- monoclinic Cu₂HgSiTe₂S₂ (C2), silicon vacancy, in the growth that favours it most: r2SCAN with HSE06 band edges formation energy (charge +2, Fermi level at VBM) 1.79 eV, formation energy (charge +1, Fermi level at VBM) 2.36 eV, formation energy (charge 0, Fermi level at VBM) 2.11 eV, formation energy (charge -2, Fermi level at VBM) 3.39 eV, formation energy (charge -3, Fermi level at VBM) 4.57 eV, formation energy (charge -4, Fermi level at VBM) 5.94 eV
- orthorhombic NiGaAl (Pnma): r²SCAN (ρλ)_max (worst transport axis) 15.9 ×10⁻¹⁶ Ω m²
- cubic PdAsSe (P2₁3): Meep, on r2SCAN+rVV10 WGP ER (λ = 248 nm) 23.2 dB, 248 nm transmittance as a wire-grid polarizer 45 %
- tetragonal ScCoSn (P4/nmm): r²SCAN (remark: With all its spins parallel, the crystal lies 24 meV per spin above this order in r2SCAN, which is far less than in the model. So its spins don't follow the model, and none of these values can be relied on) average spin moment ms per Co site including the moments it induces 1.2 Bohr magnetons
- tetragonal Ni₃Ge (I4/mmm): r²SCAN average Bader volume of Ni 10.5 Å^3, average Bader volume of Ge 12.5 Å^3
- hexagonal V₃Sb₂S₆ (P6₃/mcm): r²SCAN N(EF) with SOC 0.25 per eV per atom
- Zn2GaPN4 (I-4), N on Ga's site: r2SCAN with HSE06 band edges (−2/−1) charge transition level above the VBM 3.57 eV, (−2/−1) charge transition level below the CBM 0.31 eV
- scheelite YLF: MS2 computed smallest valence-to-conduction band separation at the same k-point 8.51 eV; vs measured: band gap = 10.5 eV
- TaVCo2 (P4/mmm): r²SCAN bulk modulus 208 GPa
- monoclinic Ag₂Sb₃S₆ (C2/m): r²SCAN ε″ (interband, 0.5 eV) 13, ε″ (interband, 0.75 eV) 3.1, ε″ (interband, 1 eV) 1.6, ε″ (interband, 1.25 eV) 2.3, ε″ (interband, 1.5 eV) 6.5, ε″ (interband, 2 eV) 8.5
- orthorhombic chromium sulfide bromide (CrSBr) (Pmmn), at 300 K: r2SCAN+rVV10 phonon frequency below which 50% of the heat is carried 84 cm^-1, phonon frequency below which 90% of the heat is carried 201 cm^-1
- monoclinic KVP₂S₇ (C2): r²SCAN C44 4.5 GPa, C55 6.2 GPa, C66 17.8 GPa, C15 4.0 GPa, C25 -2.3 GPa, C35 0.3 GPa